Simulation summary

Li2LaCu9 (P4/mbm)
functional: r2SCAN
total magnetic moment: 0.00 μB per formula unit

Hg27OS26 (F-43m)
functional: HSEsol
magnetic moment: 0.00 μB per formula unit

LiSi5 (P-3m1)
functional: r²SCAN+rVV10
magnetic moment: 0.00 μB/formula unit

AlMnY (R-3m)
functional: r2SCAN
remark: the magnetic order is undecided
total magnetic moment: 0.00 μB per formula unit

cotunnite-type MnF2 (Pnma)
functional: LDA
remark: not the ground state
magnetic moment: 5.00 μB/formula unit

Co2Ag2F7 (I41/amd)
functional: r²SCAN+U
net magnetic moment: 0.00 μB per formula unit

Zr3Hf2Sb3 (P63/mcm)
functional: r2SCAN
total magnetic moment per formula unit: 1.19 μB

NiPt2Co4 (C2/m)
functional: optB88-vdW
remark: another spin order may be lower
net magnetic moment: 8.06 μB/formula unit

LaCs3Br6 (C2/c)
functional: r²SCAN+rVV10
magnetic moment: 0.00 μB/formula unit

FeRbO2 (P21)
functional: r²SCAN+U
net moment per formula unit: 0.00 μB

RbOH (Cmcm)
functional: r2SCAN
net magnetic moment: 0.00 μB/formula unit

Ti2Ca2SrO7 (Cmc21)
functional: r2SCAN
magnetic moment: 0.00 μB per formula unit

NpPb2NaBr8 (P2/m)
functional: r²SCAN+U
net moment: 4.00 μB/formula unit

V2FeBaNa2O8 (P-3m1)
functional: HSE06
magnetic moment per formula unit: 4.00 μB

Co9HfTaTi (P4mm)
functional: PBEsol
remark: another spin order may be lower
magnetic moment: 1.23 μB per formula unit

xenotime-type NdPO4
functional: r2SCAN
remark: 4f moments left out
net magnetic moment: 0.00 μB per formula unit